r2SCAN+D3(BJ)-ATM gives Fr2AgBiBr5Cl (I4mm) a mean high-frequency relative permittivity of 4.475 and a n∞ (orientational average) of 2.115.

MS1 gives monoclinic Sn₂Pt₂S₆TeSe (Cm) (remark: doubtful: it includes the strain energy of another functional's geometry) a formation energy from the elements of -0.4 eV/atom.

DFT-r2SCAN gives tetragonal mercuric bromide (I4/mmm) a net magnetization of 0.0 μB per atom.

r2SCAN shifted to the HSE06 gap gives monoclinic TlTbW₂O₈ (C2/c) a n (λ = 589 nm, E at 57° to a) of 2.27, a refractive index at 16° from [001] at a wavelength of 589 nm of 2.29 and an index of refraction along b at a wavelength of 589 nm of 2.34.

DFT-r2SCAN gives monoclinic Lu₂WO₆ (P2/c) an average on-site force constant of Lu of 232 N/m, an average on-site force constant of W of 683 N/m and an average on-site force constant of O of 233 N/m.

r2SCAN+U gives monoclinic Ba₂VO₄ (P2₁/c) a r.m.s. amplitude of vibration of barium parallel to the a axis at 298 K of 0.104 Å, a root mean square displacement (RMSD) of Ba along the crystallographic b axis at 298 K of 0.087 Å, a root mean square atomic displacement (Ba, ∥ c, 298 K) of 0.098 Å, a r.m.s. amplitude of vibration of vanadium parallel to the a axis at 298 K of 0.080 Å, a root mean square displacement (RMSD) of V along the crystallographic b axis at 298 K of 0.076 Å and a root mean square atomic displacement (V, ∥ c, 298 K) of 0.082 Å.

r2SCAN+U gives tetragonal CaMg₆NiO₈ (P4/mmm) (600 K) a lattice thermal conductivity κL in the a direction of 8.0 W/(m·K), a lattice thermal conductivity κl in the b direction of 8.0 W/(m·K) and a c-axis lattice thermal conductivity of 7.0 W/(m·K).

Boltzmann equation in r2SCAN predicts that CsInWO4BrCl (Cmce) has a r2SCAN BTE coherent share of κ_lat at room temperature of 33.56 %, a lattice thermal conductivity anisotropy ratio κ_max/κ_min at room temperature (BTE, r2SCAN) of 2.95, a r2SCAN BTE phonon thermal conductivity κph in the direction of poorest heat conduction at room temperature of 0.30 W/(m·K), a mean relative spectral width of the phonon modes at room temperature from Boltzmann transport theory at the r²SCAN level of 6.46 % and an average lattice thermal conductivity at room temperature (r2SCAN) of 0.68 W/(m·K).

r2SCAN shifted to the HSE06 gap with spin–orbit coupling gives trigonal KBiCdCl₆ (P3̄1c) an E_onset (direct absorption, α = 1/μm) of 3.98 eV, a calculated absorption edge offset above Eg of 0.03 eV, an E_onset (direct absorption, α = 10/μm) of 3.98 eV, an optical absorption coefficient for vertical transitions at a wavelength of 589 nm of 0.00 per μm and a limiting efficiency of a 0.5-micrometre-thick solar cell based on the direct absorption spectrum of 0.0 %.

DFT-r2SCAN gives Ti3Nb (Amm2) an electronic density of states at the Fermi level N(EF) of 1.15 per eV per atom.

DFT-HSE06 gives rhombohedral GeMo₂Te₅ (R3m) a calculated band gap Eg of 0.4 eV.

HSE06 with spin–orbit coupling gives holes in YScO3 (P63/mmc) an absolute Seebeck coefficient S(T = 600 K) at doping level N = 1e+18 cm⁻³ of 751 μV/K, an absolute Seebeck coefficient S(T = 600 K) at doping level N = 1e+19 cm⁻³ of 554 μV/K, an absolute Seebeck coefficient S(T = 600 K) at doping level N = 1e+20 cm⁻³ of 359 μV/K and an absolute Seebeck coefficient S(T = 600 K) at doping level N = 1e+21 cm⁻³ of 189 μV/K.

DFT-r2SCAN gives Os-189 Moessbauer spectrometry of orthorhombic La₃OsO₇ (Cmcm) a δ(Os) relative to the ¹⁸⁹Ir source of 0.05 mm/s.

DFT-r2SCAN gives monoclinic Sc₂InGe (P2₁/m) a zz component of the In electric-field-gradient tensor in its principal axis system of -13.8 ×10²¹ V/m², an indium electric field gradient (EFG) asymmetry parameter of 0.74, an absolute value of the nuclear quadrupole coupling constant of indium of 257 MHz, a highest nuclear quadrupole resonance frequency of indium of 40.8 MHz, a zz component of the Ge electric-field-gradient tensor in its principal axis system of 5.71 ×10²¹ V/m² and a germanium electric field gradient (EFG) asymmetry parameter of 0.31.

DFT-r2SCAN gives orthorhombic Ba₃GeO₄ (Pmn2₁) a bulk modulus of 37.1 GPa.

PET-OMat-S (machine-learned potential) predicts that rhombohedral Sc₂InAlN₄ (R3m) has a wavenumber of the lowest-lying optical phonon at the Brillouin zone centre (negative if imaginary) of 105.5 1/cm, a mean phonon thermal conductivity κph at a temperature of 300 K of 5.978 W/(m·K), a κph(300 K) perpendicular to the c axis of 6.876 W/(m·K), a κL along the c axis at room temperature of 4.183 W/(m·K) and a direction-averaged lattice contribution to the thermal conductivity at room temperature with every element isotopically pure of 5.980 W/(m·K).